First-principles data

half-Heusler TaFeSb (element: Sb) was studied in r²SCAN, harmonic, where its r2SCAN first phonon gap ω<sub>top</sub>/ω<sub>bottom</sub> (no gap = 1) equals 1.14, its r2SCAN ZPE equals 36.3 meV per atom, its phonon entropy at 298 K calculated with r2SCAN equals 88.8 J/(mol K), its antimony phonon band centre ω<sub>av</sub> (r2SCAN) equals 174 cm⁻¹, its antimony mean force constant ⟨F⟩ calculated with r2SCAN equals 237 N/m and its r2SCAN rms vibrational amplitude of Sb per Cartesian direction at 0 K equals 0.0302 Å.
Within r²SCAN+rVV10, harmonic, Re3SnAs6 (R-3m) (element: Sn) is found to have a r2SCAN first phonon gap ω<sub>top</sub>/ω<sub>bottom</sub> (no gap = 1) of 1, a r2SCAN ZPE of 35.1 meV per atom, a phonon entropy at 298 K calculated with r2SCAN of 296 J/(mol K), a tin phonon band centre ω<sub>av</sub> (r2SCAN) of 170 cm⁻¹, a tin mean force constant ⟨F⟩ calculated with r2SCAN of 231 N/m and a r2SCAN rms vibrational amplitude of Sn per Cartesian direction at 0 K of 0.0317 Å.
Within r²SCAN, harmonic, the Li-Hf-Pd-Sn compound Li<sub>4</sub>Hf<sub>16</sub>Pd<sub>17</sub>Sn<sub>17</sub> (No. 82) (element: Sn) is found to have a r2SCAN first phonon gap ω<sub>top</sub>/ω<sub>bottom</sub> (no gap = 1) of 1.44, a r2SCAN ZPE of 28.7 meV per atom, a phonon entropy at 298 K calculated with r2SCAN of 1917 J/(mol K), a tin phonon band centre ω<sub>av</sub> (r2SCAN) of 142 cm⁻¹, a tin mean force constant ⟨F⟩ calculated with r2SCAN of 156 N/m and a r2SCAN rms vibrational amplitude of Sn per Cartesian direction at 0 K of 0.0337 Å.
Within r²SCAN, harmonic, NaInF4 (I41/amd) is found to have a r2SCAN first phonon gap ω<sub>top</sub>/ω<sub>bottom</sub> (no gap = 1) of 1, a r2SCAN ZPE of 48.6 meV per atom, a phonon entropy at 298 K calculated with r2SCAN of 143.4 J/(mol K) and a harmonic heat capacity C<sub>V</sub> at 298 K (r2SCAN) of 129.0 J/(mol K).
BaAlGeH (No. 156) was studied in r²SCAN, harmonic, where its r2SCAN first phonon gap ω<sub>top</sub>/ω<sub>bottom</sub> (no gap = 1) equals 1.26, its phonon cutoff frequency from r2SCAN equals 1389 cm⁻¹, its lowest ω<sub>opt</sub>(Γ) (r2SCAN, negative if imaginary) equals 108 cm⁻¹, its harmonic heat capacity C<sub>V</sub> at 298 K (r2SCAN) equals 75.2 J/(mol K), its barium phonon band centre ω<sub>av</sub> (r2SCAN) equals 90 cm⁻¹ and its r2SCAN rms vibrational amplitude of Ba per Cartesian direction at 298 K equals 0.094 Å.
Within r²SCAN, harmonic, the Pa-Al compound PaAl<sub>4</sub> (No. 139) is found to have a r2SCAN first phonon gap ω<sub>top</sub>/ω<sub>bottom</sub> (no gap = 1) of 1.22, a r2SCAN ZPE of 41.8 meV per atom and a phonon entropy at 298 K calculated with r2SCAN of 144.5 J/(mol K).
Heusler Cu<sub>2</sub>ZrIn was studied in r²SCAN, harmonic, where its r2SCAN first phonon gap ω<sub>top</sub>/ω<sub>bottom</sub> (no gap = 1) equals 1, its r2SCAN ZPE equals 25.6 meV per atom and its phonon entropy at 298 K calculated with r2SCAN equals 149.2 J/(mol K).
Within r²SCAN, harmonic, the Ca-Au-Pb compound CaAuPb (No. 216) is found to have a r2SCAN first phonon gap ω<sub>top</sub>/ω<sub>bottom</sub> (no gap = 1) of 1.87, a r2SCAN ZPE of 18.5 meV per atom and a phonon entropy at 298 K calculated with r2SCAN of 141.6 J/(mol K).
Within r²SCAN, harmonic, VRuAs (vanadium ruthenium arsenide) (No. 216) is found to have a r2SCAN first phonon gap ω<sub>top</sub>/ω<sub>bottom</sub> (no gap = 1) of 1.03, a r2SCAN ZPE of 39.7 meV per atom and a phonon entropy at 298 K calculated with r2SCAN of 81.0 J/(mol K).
Within r²SCAN, harmonic, Sr4As2O (I4/mmm) is found to have a r2SCAN first phonon gap ω<sub>top</sub>/ω<sub>bottom</sub> (no gap = 1) of 1.44, a r2SCAN ZPE of 25.9 meV per atom and a phonon entropy at 298 K calculated with r2SCAN of 283.5 J/(mol K).
Within r²SCAN, harmonic, B2 HoHg is found to have a r2SCAN first phonon gap ω<sub>top</sub>/ω<sub>bottom</sub> (no gap = 1) of 1, a r2SCAN ZPE of 12.8 meV per atom and a phonon entropy at 298 K calculated with r2SCAN of 109.2 J/(mol K).
Within r²SCAN+rVV10, harmonic, BaUWO7 (Cmcm) is found to have a r2SCAN first phonon gap ω<sub>top</sub>/ω<sub>bottom</sub> (no gap = 1) of 1.06, a r2SCAN ZPE of 62.3 meV per atom and a phonon entropy at 298 K calculated with r2SCAN of 232 J/(mol K).
Within r²SCAN+rVV10, harmonic, SrHf2O4F2 (C2/c) is found to have a r2SCAN first phonon gap ω<sub>top</sub>/ω<sub>bottom</sub> (no gap = 1) of 1, a r2SCAN ZPE of 60.9 meV per atom and a phonon entropy at 298 K calculated with r2SCAN of 188.1 J/(mol K).
NaTlS<sub>2</sub> (sodium thallium sulfide) (No. 140) (element: Na) was studied in r²SCAN, harmonic, where its r2SCAN first phonon gap ω<sub>top</sub>/ω<sub>bottom</sub> (no gap = 1) equals 1.09, its r2SCAN ZPE equals 26.5 meV per atom, its phonon entropy at 298 K calculated with r2SCAN equals 163.6 J/(mol K), its sodium phonon band centre ω<sub>av</sub> (r2SCAN) equals 94 cm⁻¹ and its sodium mean force constant ⟨F⟩ calculated with r2SCAN equals 14 N/m.
CaMgCdBr<sub>6</sub> (calcium magnesium cadmium bromide) (No. 149) was studied in r²SCAN+rVV10, harmonic, where its r2SCAN first phonon gap ω<sub>top</sub>/ω<sub>bottom</sub> (no gap = 1) equals 1.16, its r2SCAN ZPE equals 23.2 meV per atom and its phonon entropy at 298 K calculated with r2SCAN equals 375.3 J/(mol K).
the Cs-Sr-Bi compound CsSrBi (No. 129) (element: Cs) was studied in r²SCAN+rVV10, harmonic, where its r2SCAN first phonon gap ω<sub>top</sub>/ω<sub>bottom</sub> (no gap = 1) equals 1, its r2SCAN ZPE equals 12.7 meV per atom, its phonon entropy at 298 K calculated with r2SCAN equals 169.2 J/(mol K), its harmonic heat capacity C<sub>V</sub> at 298 K (r2SCAN) equals 74.1 J/(mol K), its cesium phonon band centre ω<sub>av</sub> (r2SCAN) equals 42 cm⁻¹ and its RMS displacement of Cs along one axis at 298 K (r2SCAN+rVV10) equals 0.212 Å.